| compound | symmetry | system | theory | remark | result |
|---|---|---|---|---|---|
| Au1 Ga1 S2 | R-3m | - | r²SCAN | - | entropy at 298.15 K 132.96 J/(mol K) |
| TiV2Mn3 | P4/mmm | - | PBEsol+DMFT | - | Sommerfeld coefficient γ 19.332 mJ/(mol K²) |
| Nb5Fe | P4/mmm | - | PBEsol+DMFT | - | Sommerfeld coefficient γ 21.480 mJ/(mol K²) |
| L12 Ni₃Co | Pm-3m | - | PBEsol+DMFT | - | Sommerfeld coefficient γ 112.60 mJ/(mol K²) |
| amorphous W-B-Zr (36 at.% B and 13 at.% Zr, balance W) | - | - | r²SCAN | a learned potential made the glass | phonon entropy S_ph (T = 300 K) 3.13 k_B per atom; energy of zero-point motion 54.6 meV per atom |
| Zr3Ni3Ga8 | C2/m | - | r²SCAN | - | energy above the convex hull 93 meV per atom; atomisation energy per atom 4.34 eV atom⁻¹; N(E_F) 0.59 per eV per atom; γ_band 19.6 mJ/(mol K²); theoretical density 7.71 g/cm^3 |
| In2 P1 Sr6 | P2₁/c | - | r²SCAN | - | energy above the convex hull 67 meV per atom; atomisation energy per atom 2.69 eV atom⁻¹; N(E_F) 0.30 per eV per atom; γ_band 6.39 mJ/(mol K²); theoretical density 3.59 g/cm^3 |
| Cl12 Cu3 Pa1 Rb2 | C2/m | - | r2SCAN+U+rVV10 | - | energy above the convex hull 59 meV per atom; N(E_F) 0.07 per eV per atom; γ_band 3.1 mJ/(mol K²); theoretical density 3.28 g/cm^3; energy of formation including the spin-orbit interaction -1.511 eV atom⁻¹ |
| Pd2 Ta1 Zn1 | P4/mmm | - | PBEsol+DMFT | - | Sommerfeld coefficient γ 4.124 mJ/(mol K²) |
| Cr1 In1 S3 Zr1 | Cmcm | - | r²SCAN | - | energy above the convex hull 73 meV per atom; atomisation energy per atom 4.55 eV atom⁻¹; N(E_F) 0.24 per eV per atom; γ_band 3.42 mJ/(mol K²); theoretical density 4.64 g/cm^3 |
| Co2 Cr1 Se4 | P-42m | on the lattice of Co2CrS4 | PBEsol+DMFT | - | Sommerfeld coefficient γ 36.337 mJ/(mol K²) |
| amorphous Zn46In20Ga17Si17 oxide | - | - | r2SCAN+rVV10 | a learned potential made the glass | phonon entropy S_ph (T = 300 K) 2.50 k_B per atom; energy of zero-point motion 70.3 meV per atom |